Simulation summary

C (carbon) in Fmmm; rVV10; unit cell volume (8 atoms) 71.92 Å³
CrNb₂O₆ in P4₂/mnm; r²SCAN+U+rVV10; cell volume (Z = 2) 199.6 Å³; volume per atom 11.09 Å³
Sr₄GaBi in C2/c; r2SCAN meta-GGA; unit cell volume (Z = 4) 972.3 Å³
Cu₂MnCl₄ in Cmmm; r2SCAN meta-GGA; volume of the unit cell 284.2 Å³; number of atoms in the cell 14
PbCl₃ in Fm3̄m; PET-MAD-S 1.6 (machine-learned potential); unit cell volume (Z = 8) 1242 Å³
YScCu in P4/nmm; DFT (PBEsol); unit cell volume (Z = 2) 130.9 Å³
CsKTlTaSe₄ in I222; TPSS; cell volume (Z = 2) 579.2 Å³
Cu₆CoNi in P6̄m2; EAM (force field); unit cell volume 94.10 Å³; number of formula units Z 1
VRu₂MoN₄ in P3̄m1; DFT (PBEsol); volume of the unit cell (8 atoms) 75.51 Å³
NaBeP in P6₃/mmc; r2SCAN meta-GGA; unit cell volume (Z = 2) 102.0 Å³
La2FeN3 in C2/c; r2SCAN meta-GGA; cell volume (48 atoms) 729.1 Å³
Ca2BiF7 in Imm2; HSE06 hybrid DFT; volume of the unit cell (20 atoms) 261.0 Å³; volume per atom 13.05 Å³
Ca₃ZnF₈ in Cmmm; AM05; volume of the conventional unit cell (24 atoms) 306.2 Å³; volume per atom 12.76 Å³
NaGaS₂ in I4̄2d; r2SCAN meta-GGA; volume of the unit cell (16 atoms) 364.0 Å³
SnBr₂ (tin dibromide) in C2/m; r²SCAN+rVV10; volume of the unit cell 561.7 Å³; number of atoms in the cell 18
Lu2Sc2In2O in Fmmm; SevenNet-0 (machine-learned potential) (remark: doubtful: it relaxed to a cell whose proportions differ from the given one's by over 8%); volume of the conventional unit cell 627.5 Å³; number of atoms in the cell 28
Y₃AlO in Pm3̄m; WC; cell volume (Z = 1) 103.0 Å³
Ba3ZnTaNbO9 in P3m1; r2SCAN meta-GGA; volume of the conventional unit cell 206.7 Å³; number of atoms in the cell 15
Ca2MgO2Br2 in I4/mmm; r2SCAN meta-GGA; conventional cell volume 268.1 Å³; number of atoms in the cell 14; volume per atom 19.15 Å³
GeSn₅N₈ in Pm; PET-OMat-S (machine-learned potential); unit cell volume 226.1 Å³; number of formula units Z 1
ScTaO4 in Cmc21; DFT (PBEsol); conventional cell volume 303.2 Å³; number of atoms in the cell 24
Ag2CuAl3 in P4/mmm; DFT (PBEsol); volume of the unit cell 91.12 Å³; number of atoms in the cell 6
Mg₂YPt₂ in I4/mmm; HSE06 hybrid DFT; conventional cell volume (Z = 2) 198.8 Å³
Ca₂Rh₂Mg in Immm; r²SCAN+SOC; cell volume V 212.9 Å³; number of atoms in the cell 10